Ni5GaP2 [Immm, #71] by DFT (r2SCAN) → imaginary part of the interband dielectric function at 3 eV 9.0, imaginary part of the interband dielectric function at 5 eV 8.8
NbV2Mo6 [P-1, #2] by DFT (r2SCAN) → imaginary part of the interband dielectric function at 3 eV 23, imaginary part of the interband dielectric function at 5 eV 16
Mg2Ni3Ga2 [R-3m] by DFT (r2SCAN) → imaginary part of the interband dielectric function at 0.5 eV 42, imaginary part of the interband dielectric function at 0.75 eV 49, imaginary part of the interband dielectric function at 1 eV 32, imaginary part of the interband dielectric function at 1.25 eV 28, imaginary part of the interband dielectric function at 1.5 eV 17, imaginary part of the interband dielectric function at 2 eV 13
BaSrPt8B2 [P6/mmm] by DFT (r2SCAN) → imaginary part of the interband dielectric function at 0.5 eV 35, imaginary part of the interband dielectric function at 0.75 eV 34, imaginary part of the interband dielectric function at 1 eV 31, imaginary part of the interband dielectric function at 1.25 eV 31, imaginary part of the interband dielectric function at 1.5 eV 33, imaginary part of the interband dielectric function at 2 eV 21
Y4Au3Sn [Pmm2] by DFT (r2SCAN) → imaginary part of the interband dielectric function at 0.5 eV 69, imaginary part of the interband dielectric function at 0.75 eV 38, imaginary part of the interband dielectric function at 1 eV 28, imaginary part of the interband dielectric function at 1.25 eV 24, imaginary part of the interband dielectric function at 1.5 eV 22, imaginary part of the interband dielectric function at 2 eV 12
NbNi9Ge2 [P4/mmm, #123] by DFT (r2SCAN) → imaginary part of the interband dielectric function at 0.5 eV 32, imaginary part of the interband dielectric function at 0.75 eV 62, imaginary part of the interband dielectric function at 1 eV 57, imaginary part of the interband dielectric function at 1.25 eV 62, imaginary part of the interband dielectric function at 1.5 eV 54, imaginary part of the interband dielectric function at 2 eV 27
Sc4MgAgIn2 [R-3m] by DFT (r2SCAN) → imaginary part of the interband dielectric function at 0.5 eV 41, imaginary part of the interband dielectric function at 0.75 eV 32, imaginary part of the interband dielectric function at 1 eV 28, imaginary part of the interband dielectric function at 1.25 eV 27, imaginary part of the interband dielectric function at 1.5 eV 26, imaginary part of the interband dielectric function at 2 eV 17
TiCo4Si2 [P42/mnm] by DFT (r2SCAN) → imaginary part of the interband dielectric function at 3 eV 13, imaginary part of the interband dielectric function at 5 eV 7.7
BaSrGa [I4mm, #107] by r²SCAN+rVV10 → imaginary part of the interband dielectric function at 0.5 eV 40, imaginary part of the interband dielectric function at 0.75 eV 41, imaginary part of the interband dielectric function at 1 eV 28, imaginary part of the interband dielectric function at 1.25 eV 20, imaginary part of the interband dielectric function at 1.5 eV 16, imaginary part of the interband dielectric function at 2 eV 10
Sr2Zn3GaGe4 [P-4m2, #115] by DFT (r2SCAN) → imaginary part of the interband dielectric function at 3 eV 20, imaginary part of the interband dielectric function at 5 eV 6.9
Ba2Sr4Bi3O2 [I4/mmm] by r²SCAN+rVV10 → imaginary part of the interband dielectric function at 0.5 eV 22, imaginary part of the interband dielectric function at 0.75 eV 5.4, imaginary part of the interband dielectric function at 1 eV 2.5, imaginary part of the interband dielectric function at 1.25 eV 1.3, imaginary part of the interband dielectric function at 1.5 eV 0.51, imaginary part of the interband dielectric function at 2 eV 0.57
Au2GeSb [R-3m] by DFT (r2SCAN) → imaginary part of the interband dielectric function at 3 eV 7.7, imaginary part of the interband dielectric function at 5 eV 3.3